DFT results

formula; symmetry; case; theory; remark; result
monoclinic ZrPbTl₂Se₄; C2/c, no. 15; positive charge carriers (holes); HSE06+SOC; -; "highest power factor over relaxation time (300 K) 3.3 ×10¹⁰ W/(m K² s); highest power factor over relaxation time (600 K) 8.5 ×10¹⁰ W/(m K² s); highest power factor over relaxation time (900 K) 15 ×10¹⁰ W/(m K² s)"
InVO2(SeO3)2; Pm; electrons; HSE06+SOC; -; "highest power factor over relaxation time (300 K) 14 ×10¹⁰ W/(m K² s); highest power factor over relaxation time (600 K) 20 ×10¹⁰ W/(m K² s); highest power factor over relaxation time (900 K) 24 ×10¹⁰ W/(m K² s)"
monoclinic TiCu₂Te₃; C2/m, no. 12; positive charge carriers (holes); r²SCAN+SOC; The undoped crystal's own electrons and holes change the coefficient by 10 μV/K or more up to 10²⁰ per cm³ at 300 K, up to 10²⁰ at 600 K and up to 10²⁰ at 900 K, and the second set's often at heavier doping and lower temperature too. Those values hang on the overlap, and on giving electrons and holes the same relaxation time. r2SCAN can close a real gap; "highest power factor over relaxation time (300 K) 5.1 ×10¹⁰ W/(m K² s); highest power factor over relaxation time (600 K) 13 ×10¹⁰ W/(m K² s); highest power factor over relaxation time (900 K) 21 ×10¹⁰ W/(m K² s)"
orthorhombic Sr₄Ba₃O₇; Immm, no. 71; conduction-band electrons; r²SCAN+SOC; -; "highest power factor over relaxation time (300 K) 8.3 ×10¹⁰ W/(m K² s); highest power factor over relaxation time (600 K) 23 ×10¹⁰ W/(m K² s); highest power factor over relaxation time (900 K) 44 ×10¹⁰ W/(m K² s)"
triclinic ZnV₂O₆ (zinc metavanadate); P1̄, no. 2; positive charge carriers (holes); HSE06+SOC; -; "highest power factor over relaxation time (300 K) 9.6 ×10¹⁰ W/(m K² s); highest power factor over relaxation time (600 K) 17 ×10¹⁰ W/(m K² s); highest power factor over relaxation time (900 K) 18 ×10¹⁰ W/(m K² s)"
tetragonal Sn₂CsBr₅; I4/mcm, no. 140; positive charge carriers (holes); HSE06+SOC; -; "highest power factor over relaxation time (300 K) 13 ×10¹⁰ W/(m K² s); highest power factor over relaxation time (600 K) 19 ×10¹⁰ W/(m K² s); highest power factor over relaxation time (900 K) 20 ×10¹⁰ W/(m K² s)"
tetragonal SnIn₂ZnSb₄; I4̄2m, no. 121; positive charge carriers (holes); HSE06+SOC; -; "highest power factor over relaxation time (300 K) 4.0 ×10¹⁰ W/(m K² s); highest power factor over relaxation time (600 K) 12 ×10¹⁰ W/(m K² s); highest power factor over relaxation time (900 K) 26 ×10¹⁰ W/(m K² s)"
double perovskite YBa₂SbO₆; -; conduction-band electrons; HSE06+SOC; -; "highest power factor over relaxation time (with a coefficient of at least 100 microvolt per K, 300 K) 2.6 ×10¹⁰ W/(m K² s); highest power factor over relaxation time (with a coefficient of at least 100 microvolt per K, 600 K) 20 ×10¹⁰ W/(m K² s)"
cubic RhScTe; F4̄3m, no. 216; positive charge carriers (holes); r²SCAN+SOC; The undoped crystal's own electrons and holes change the coefficient by 10 μV/K or more up to 10¹⁹ per cm³ at 900 K, and the second set's often at heavier doping and lower temperature too. Those values hang on the gap, and on giving electrons and holes the same relaxation time. r2SCAN usually makes a gap too narrow. HSE06 gives these bands a gap of 0.91 eV; "highest power factor over relaxation time (with a coefficient of at least 100 microvolt per K, 300 K) 5.8 ×10¹⁰ W/(m K² s); highest power factor over relaxation time (with a coefficient of at least 100 microvolt per K, 600 K) 21 ×10¹⁰ W/(m K² s)"
FeB-type hafnium monosilicide; -; positive charge carriers (holes); r²SCAN+SOC; The undoped crystal's own electrons and holes change the coefficient by 10 μV/K or more up to 10²¹ per cm³ at 300 K, up to 10²¹ at 600 K and up to 10²¹ at 900 K, and the second set's often at heavier doping and lower temperature too. Those values, of which some even have their sign reversed, hang on the overlap, and on giving electrons and holes the same relaxation time. HSE06 gives these bands no gap; "highest power factor over relaxation time (300 K) 0.047 ×10¹⁰ W/(m K² s); highest power factor over relaxation time (600 K) 0.051 ×10¹⁰ W/(m K² s)"
orthorhombic Ga₂SeS₂; Imm2, no. 44; conduction-band electrons; HSE06+SOC; -; "highest power factor over relaxation time (with a coefficient of at least 100 microvolt per K, 300 K) 2.0 ×10¹⁰ W/(m K² s); highest power factor over relaxation time (with a coefficient of at least 100 microvolt per K, 600 K) 11 ×10¹⁰ W/(m K² s); highest power factor over relaxation time (with a coefficient of at least 100 microvolt per K, 900 K) 37 ×10¹⁰ W/(m K² s)"
orthorhombic CaAlO₄B; Ccc2, no. 37; positive charge carriers (holes); r²SCAN+SOC; The holes are so heavy that they may hop rather than move in bands, which the calculation assumes; "highest power factor over relaxation time (300 K) 3.2 ×10¹⁰ W/(m K² s); highest power factor over relaxation time (600 K) 4.8 ×10¹⁰ W/(m K² s); highest power factor over relaxation time (900 K) 5.8 ×10¹⁰ W/(m K² s)"